Simulation summary

GaNiNb in F-43m
functional: DFT-r2SCAN
remark: signs depend on the cell's orientation
piezoelectric matrix element e<sub>14</sub> (stress-charge form): 0.12 C/m2

MnNiZnO<sub>4</sub> in P4<sub>1</sub>22
functional: r²SCAN+U and HSE06
remark: signs depend on the cell's orientation
piezoelectric matrix element e<sub>14</sub> (stress-charge form): -0.01 C/m2

Nb<sub>3</sub>Sc<sub>11</sub>O<sub>24</sub> in P1
functional: DFT-r2SCAN
remark: signs depend on the cell's orientation
piezoelectric matrix element e<sub>11</sub> (stress-charge form): -0.05 C/m2
piezoelectric matrix element e<sub>12</sub> (stress-charge form): 0.16 C/m2
piezoelectric matrix element e<sub>13</sub> (stress-charge form): 0.18 C/m2
piezoelectric matrix element e<sub>14</sub> (stress-charge form): -0.27 C/m2
piezoelectric matrix element e<sub>15</sub> (stress-charge form): -0.02 C/m2
piezoelectric matrix element e<sub>16</sub> (stress-charge form): 0.09 C/m2

Mg3Si4O10(O2) in Cc
functional: r²SCAN+rVV10 and r²SCAN
remark: signs depend on the cell's orientation
piezoelectric matrix element e<sub>11</sub> (stress-charge form): 0.01 C/m2
piezoelectric matrix element e<sub>12</sub> (stress-charge form): 0.00 C/m2
piezoelectric matrix element e<sub>13</sub> (stress-charge form): 0.01 C/m2
piezoelectric matrix element e<sub>15</sub> (stress-charge form): 0.00 C/m2
piezoelectric matrix element e<sub>24</sub> (stress-charge form): -0.01 C/m2
piezoelectric matrix element e<sub>26</sub> (stress-charge form): -0.01 C/m2